Calculated properties

[r2SCAN] W2MoN5 in Cm: unit cell volume = 986.9 Å³, number of formula units Z = 12